AuCu3-type YIn3 [Pm-3m] | WC | unit cell volume (4 atoms): 95.85 Å³
monoclinic ScAlHf3MoN6 [#5] | r²SCAN | unit cell volume (Z = 2): 259.0 Å³
zinc-blende ZnTe | revPBE+D3(BJ) | unit cell volume (8 atoms): 222.0 Å³
monoclinic Fe3PdNi6 intermetallic [#11] | GGA-PBEsol | unit cell volume (20 atoms): 222.4 Å³
tetragonal Sr2SeO5 [#107] | r²SCAN | unit cell volume: 237.6 Å³ | number of atoms in the cell: 16
AuCu3-type YSn3 [#221] | r²SCAN | unit cell volume (4 atoms): 103.5 Å³
hexagonal BaCaPH [#186] | rev-vdW-DF2 | unit cell volume (8 atoms): 216.0 Å³
monoclinic lead cadmium vanadium oxide (Pb2CdV2O8) [#11] | PBE+U | unit cell volume: 435.5 Å³ | number of atoms in the cell: 26
tetragonal indium gallium antimonide (In2GaSb3) [#119] | LDA | unit cell volume: 380.5 Å³ | number of formula units Z: 2
tetragonal tungsten molybdenum selenide (WMoSe6) [#99] | GGA-PBEsol | unit cell volume (8 atoms): 263.4 Å³
cubic Ru3Sn7 intermetallic [#229] | vdW-DF3-opt2 | unit cell volume: 834.0 Å³ | number of formula units Z: 4 | volume per atom: 20.85 Å³
CoBeAs [Pnma] | r²SCAN | unit cell volume (12 atoms): 137.2 Å³